Computed values

Compound; Symmetry; Case; Theory; Remark; Result
CaMgF4; P4/mmm; -; DFT (r2SCAN); -; "hole mass (harmonic mean over directions) 1.925 m_e; energy of mixing from CaF2 and MgF2 in the Fm-3m structure 53.63 meV/atom"
HfTa2Mo3; P4/mmm; -; DFT (r2SCAN); -; resistivity times mean free path along worst axis 9.81 ×10⁻¹⁶ Ω m²
CaRh2B2; Fddd; -; DFT (r2SCAN); -; formation energy -0.7 eV/atom
LaBiOTe2; P4/nmm; -; r2SCAN shifted to the HSE06 gap with spin–orbit coupling; -; "refractive index at long wavelengths 5.61; electronic permittivity 31.4; birefringence at long wavelengths 2.969; birefringence at 589 nm 1.993; onset of direct absorption at 1 per μm 0.45 eV"
BaCoS2; P-1; (010) surface, terminated by S over Ba; DFT (r2SCAN); -; outer atoms move out from slab middle (S) 0.01 Å
CsNaPuCl6; P-31c; -; r2SCAN+U; -; "field gradient Vzz (Cs) -3.78 ×10²¹ V/m²; field gradient's asymmetry (Cs) 0.22; quadrupole coupling size (Cs) 0.314 MHz; highest NQR line (Cs) 0.067 MHz; field gradient Vzz (Na) 0.161 ×10²¹ V/m²; field gradient's asymmetry (Na) 0.79"
wurtz-stannite AgCd2GaS4; -; S vacancy defect, Wyckoff position 4b at (0.23, 0.67, 0.61), most favourable chemical potential limit for the defect; r2SCAN with HSE06 band edges; further charges may be stable; "formation energy with Fermi level at valence band top (charge +2) -0.05 eV; formation energy with Fermi level at valence band top (charge +1) 1.37 eV; formation energy with Fermi level at valence band top (charge 0) 2.03 eV; formation energy with Fermi level at valence band top (charge -1) 4.44 eV; formation energy with Fermi level at valence band top (charge -2) 6.84 eV"
Cs2PtH2; I4/mmm; -; DFT (PBEsol); -; "mean electronic relative permittivity 5.128; long-wavelength refractive index (mean over directions) 2.264"